Simulation summary

Crystal	Space group	Case	Theory	Remark	Result
Nb2RhPd	P4/mmm	-	DFT-r2SCAN	-	stiffness coefficient c11 373 GPa; stiffness coefficient c12 121 GPa; stiffness coefficient c13 154 GPa; stiffness coefficient c33 361 GPa; stiffness coefficient c44 112 GPa; stiffness coefficient c66 21.4 GPa
Sn2MoSiO6	R3	-	rVV10	-	average DOS within approximately ±0.4 eV of the Fermi level 0.318 states/eV per atom; spin polarisation near the Fermi level 98.31 %; largest local magnetic moment (spin contribution) 1.223 μ_B
sapphire (aluminum oxide)	-	carbon atom occupying an aluminum lattice site adjacent to a carbon atom occupying an oxygen lattice site	DFT-HSE06	the host may rearrange around C_Al–C_O(+7); C_Al–C_O(+7) may not be converged; C_O(+6) may not be converged; a level of C_Al–C_O may be missing	binding energy for C_Al (q = +1) + C_O (q = +6) → (C_Al-C_O) (q = +7) (positive = bound) 0.72 eV
manganese chromium tin chloride (MnCrSnCl6)	Cc	-	r2SCAN+U+rVV10	-	n(Mn 3d) per atom summed over filled states 5.2; mean energy of the filled manganese 3d states measured from the valence band edge -4.12 eV; n(Cr 3d) per atom summed over filled states 4.6; mean energy of the filled chromium 3d states measured from the valence band edge -1.92 eV; n(Sn 5s) per atom summed over filled states 1.9; mean energy of the filled tin 5s states measured from the valence band edge -5.54 eV
ZrRhSb	F-43m	-	DFT-r2SCAN	-	B_0 149 GPa
olivine magnesium orthogermanate	-	germanium monovacancy	r2SCAN with HSE06 band edges	further charges may be stable	unpaired-spin count for q = +2 0.00; unpaired-spin count for q = +1 1; unpaired-spin count for q = 0 2; unpaired-spin count for q = -2 2; unpaired-spin count for q = -3 1; unpaired-spin count for q = -4 0.00
amorphous Ga0.4O0.6	-	gallium monovacancy, mean over sites	DFT-HSE06	this method failed its lab check; a learned potential made the glass	trap level E_t − E_v (1-/2-) 2.42 eV; trap depth E_c − E_t (1-/2-) 1.33 eV; trap level E_t − E_v (2-/3-) 1.93 eV; trap depth E_c − E_t (2-/3-) 1.82 eV; trap level E_t − E_v (1-/3-) 2.17 eV; trap depth E_c − E_t (1-/3-) 1.58 eV
AgVO2(IO3)2	Pccn	-	r2SCAN+D3	-	E_f -0.9 eV per atom
magnesium cobalt sulfide	Fd-3m	-	DFT-r2SCAN	-	average Bader volume per Mg atom 6.3 Å³; average Bader volume per Co atom 9.4 Å³; average Bader volume per S atom 22.8 Å³
CsMgSb	P4/nmm	-	r2SCANh	-	computed bandgap energy 1.6 eV
Ba3Te2O9	P63/mmc	-	DFT-HSE06	-	computed E_g (direct) 4.53 eV
junction between gallium antimonide and In0.0625Al0.9375As0.375Sb0.625 on InAs(001)	-	-	HSE06 with spin–orbit coupling	-	conduction band offset of In0.0625Al0.9375As0.375Sb0.625 with respect to GaSb 0.214 eV; valence band offset of GaSb with respect to In0.0625Al0.9375As0.375Sb0.625 0.578 eV; computed E_g(GaSb) 0.610 eV; computed E_g(In0.0625Al0.9375As0.375Sb0.625) 1.402 eV
yttrium copper gallium germanide (Y2Cu4GaGe3)	P-4m2	-	DFT-r2SCAN	metallic, and in good metals electrons carry most of the heat	B/G 2.16; longitudinal speed of sound 4.96 km s⁻¹; transverse sound velocity 2.65 km s⁻¹; average sound velocity 2.96 km s⁻¹; θ_D 345 K; lower limit of lattice thermal conductivity 0.88 W m⁻¹ K⁻¹
arsenic nitride	C2/m	-	r2SCAN+rVV10	-	V/N 24 Å3/atom
Ca6GeO8	Fm-3m	-	DFT-HSE06	-	computed bandgap energy 4.3 eV
silver gold fluoride (Ag3AuF12)	P-1	(010) facet, top layer 2 F, then 2 F and F	DFT-r2SCAN	The work function lies outside the usual range, so it may be wrong	work function 10.4 eV
copper magnesium oxide (Cu2MgO4)	I41/amd	-	DFT-r2SCAN	-	G-modulus 29.3 GPa; modulus of elasticity 78.7 GPa; Poisson's coefficient ν 0.34; density ρ 4.55 g/cc; bulk modulus 65.3 GPa; universal anisotropy 8.5
Ba-Sr-La-Rh compound BaSr2LaRh	P4/mmm	-	DFT-r2SCAN	-	V_zz(Sr) -9.12 ×10²¹ V/m²; asymmetry parameter η of the Sr EFG tensor 0.15; size of the Sr NMR quadrupolar coupling C_Q 67.3 MHz; highest Sr NQR frequency 11.2 MHz; V_zz(La) -4.01 ×10²¹ V/m²
strontium calcium copper oxide (SrCaCuO3)	C2/m	at 600 K	DFT-r2SCAN	-	lattice thermal conductivity along the a axis 3.5 W m⁻¹ K⁻¹; b-axis lattice thermal conductivity 4.0 W m⁻¹ K⁻¹; lattice part of the thermal conductivity along c 2.6 W m⁻¹ K⁻¹
Co2GeS4	Fd-3m	-	DFT-r2SCAN	-	average on-site IFC (Co) 167 N/m; average on-site IFC (Ge) 145 N/m; average on-site IFC (S) 125 N/m
PdWO4	P-1	-	r2SCAN+U	-	density ρ 7.76 g/cc; formation energy ΔE_cp relative to the most competing phases 107 meV/atom
potassium beryllium oxide (K4Be3O5)	C2/c	electrons in the conduction band	r2SCAN with spin–orbit coupling	-	S at carrier concentration 1e+18 cm⁻³ and T = 600 K -497 uV/K; S at carrier concentration 1e+19 cm⁻³ and T = 600 K -301 uV/K; S at carrier concentration 1e+20 cm⁻³ and T = 600 K -126 uV/K
Zr-Ir-Pt-Al compound Zr3IrPt2Al3	P-62m	-	DFT-r2SCAN	-	E_f -1.1 eV per atom
shortite Na2Ca2(CO3)3	-	at 300 K	DFT-r2SCAN	-	median group velocity of heat-carrying phonons 3.3 km s⁻¹